First-principles data

At the r2SCAN level, YPt4Ag (F-43m, #216) shows a volume of 18 A^3/atom.

According to HSE03, a neutral Mn vacancy in Li2MnZrSe4 (P2/m) (32-atom cell) (remark: not the ground state) has a net μ_spin per cell of 13 μB and a largest on-site spin moment of 4.413 μB.

At the r2SCAN level, BaOs2O6 (P-31m, #162) shows a magnitude of the O quadrupole coupling constant of 2.94 MHz and a highest O NQR frequency of 0.827 MHz.

According to HSE06, Cu2CdO4 (I41/amd) has a calculated electronic band gap of 2.4 eV.

At the r2SCAN+rVV10 level, Sn5SbSe7 (Cmcm, #63) shows a maximum ρλ over the transport axes of 53.7 ×10⁻¹⁶ Ω m².

According to r2SCAN, a (001) slab of Ti2B3 (Cmcm, #63) (Ti2B3 termination above Ti2B3) has an out-of-plane displacement of outer titanium atoms (positive away from the slab centre) of 0.05 angstrom and an out-of-plane displacement of outer boron atoms (positive away from the slab centre) of -0.05 angstrom.

At the HSE06 level, MgHg2S3 (Cc) (+3.6% uniaxial strain along [010]) (remark: without LO-TO splitting) shows a highest-frequency Γ mode without LO–TO splitting of 332 cm-1.

At the r2SCAN+rVV10 level, CuAlBr4 (P-42c, #112) (at 300 K) shows a κ_lat of 0.74 W m⁻¹ K⁻¹, a lattice thermal conductivity κ_l in the absence of isotopic disorder of 0.74 W m⁻¹ K⁻¹, a κ_lat (grain size 100 nm) of 0.61 W m⁻¹ K⁻¹, a thermal diffusivity of the lattice of 0.53 mm²/s, a ρc_v of 1.40 MJ/(m³ K) and a heat-capacity-weighted anharmonic linewidth (% of frequency) of 3.9.